## Al<sub>6</sub>N<sub>3</sub>P<sub>2</sub>As [Pmm2]
SevenNet-l3i5 (machine-learned potential) results
unit cell volume (Z = 1): 150.4 Å³

## B2NP [Pmn21]
r²SCAN results
unit cell volume (Z = 2): 69.20 Å³

## Na<sub>6</sub>CSe [P-6m2]
LDA results
unit cell volume: 169.0 Å³
number of atoms in the cell: 8

## Na2AlI3 [Immm]
PBEsol results
remark: doubtful: it relaxed to a cell whose proportions differ from the given one's by over 8%
unit cell volume (12 atoms): 401.3 Å³

## Nd<sub>4</sub>OS<sub>4</sub>Cl<sub>2</sub> [Cmc2<sub>1</sub>]
r2SCAN+rVV10 results
unit cell volume (Z = 4): 999.2 Å³

## Rb<sub>3</sub>Sb<sub>2</sub>Br<sub>9</sub> [P-3m1]
PBE0 results
unit cell volume: 538.6 Å³
number of atoms in the cell: 14
volume per atom: 38.47 Å³

## PbZnSeTe [P3m1]
PBE results
unit cell volume (4 atoms): 138.4 Å³

## Ru<sub>2</sub>NiGa [P4/mmm]
r²SCAN results
unit cell volume (Z = 1): 51.04 Å³